DFT results

Nb-W compound NbW (Cmmm), (010) surface, 11.4 Å thick layer by DFT (PBE) → density of states within about 0.2 eV of the Fermi level 0.855 states/eV per atom
antiperovskite Sc<sub>3</sub>InB (Pm-3m) by DFT (PBE) → density of states within about 0.2 eV of the Fermi level 0.939 states/eV per atom
Li-Au-In compound Li<sub>2</sub>AuIn (F-43m) by DFT-LDA → density of states within about 0.2 eV of the Fermi level 0.293 states/eV per atom, mean Fermi velocity 10.85 10⁵ m/s
molybdenum dihydride (Fm-3m) by DFT (PBE) → density of states within about 0.2 eV of the Fermi level 0.422 states/eV per atom, mean Fermi velocity 5.583 10⁵ m/s, shear modulus (Hill average) 92.67 GPa, Young's modulus (Hill average) 242.3 GPa, Drude plasma energy (mean over directions) 7.217 eV, resistivity times mean free path, ρλ (mean over directions) 5.693 10⁻¹⁶ Ω m²
Ba-Sn compound BaSn (Cmcm) by DFT (PBE) → density of states within about 0.2 eV of the Fermi level 0.409 states/eV per atom, mean Fermi velocity 3.444 10⁵ m/s
SnTe2, sheet, two layers, parallel, Te over Te by PBE+D3(BJ) (remark: doubtful) → density of states within about 0.2 eV of the Fermi level 0.483 states/eV per atom
WTaN<sub>2</sub> (tungsten tantalum nitride) (P3m1), lattice fixed to that of WMoN<sub>2</sub> by DFT (PBE) → density of states within about 0.2 eV of the Fermi level 0.762 states/eV per atom, mean Fermi velocity 2.660 10⁵ m/s
Ru-Rh compound Ru<sub>2</sub>Rh (Cmcm), under biaxial strain of -1% in the (100) plane by rSCAN → density of states within about 0.2 eV of the Fermi level 0.809 states/eV per atom